First-principles data

Compound	Symmetry	System	Method	Remark	RPBE activation energy for CO2 dissociation from the gas phase [eV]	DFT-RPBE transition state energy for dissociative chemisorption of CO2 [eV]	Dissociative chemisorption energy of CO2 with fragments on neighbouring sites at the RPBE level [eV]
hexagonal Pd6AlSnSi	No. 174	(11-21) surface	RPBE	on the PdSi side of (11−21), nearest to Pd and Si	0.93	0.92	0.15